Simulation summary

crystal, space group, functional, result
Cs2PtHgCd, No. 71, r2SCAN meta-GGA, energy relative to the most stable decomposition products 40 meV per atom; N(E_F) 0.39 per eV per atom
AuTe2Br, No. 63, r2SCAN+rVV10, energy relative to the most stable decomposition products -44 meV per atom
MnWI5, No. 67, r2SCAN+U+rVV10, energy relative to the most stable decomposition products 55 meV per atom
Pt3Hg2Pb, No. 191, r2SCAN meta-GGA, energy relative to the most stable decomposition products -21 meV per atom
Ti2NbIn, No. 123, r2SCAN meta-GGA, energy relative to the most stable decomposition products -17 meV per atom; N(E_F) 0.92 per eV per atom
NaTeF5, No. 8, r2SCAN meta-GGA, energy relative to the most stable decomposition products 16 meV per atom
NaTlS2, No. 194, r2SCAN meta-GGA, energy relative to the most stable decomposition products 33 meV per atom
Li5MgSi2, No. 115, r2SCAN meta-GGA, energy relative to the most stable decomposition products 23 meV per atom; N(E_F) 0.26 per eV per atom
V4Si2O11, P1, r2SCAN+U, energy relative to the most stable decomposition products 40 meV per atom
RbPrO2, No. 63, r2SCAN meta-GGA, energy relative to the most stable decomposition products 178 meV per atom
V2Mo2Os, R-3m, r2SCAN meta-GGA, energy relative to the most stable decomposition products 47 meV per atom; N(E_F) 0.58 per eV per atom
AuAsTe, No. 29, r2SCAN+D4, energy relative to the most stable decomposition products 28 meV per atom
CrVO3F, No. 4, r2SCAN+U, energy relative to the most stable decomposition products 7 meV per atom
Heusler Rh2MnSi, -, r2SCAN meta-GGA, energy relative to the most stable decomposition products -16 meV per atom; N(E_F) 0.27 per eV per atom
Ba5(Se3)(HF2)2F6, No. 1, r2SCAN+rVV10, energy relative to the most stable decomposition products 43 meV per atom
BeW2O7, Pnn2, r2SCAN meta-GGA, energy relative to the most stable decomposition products 94 meV per atom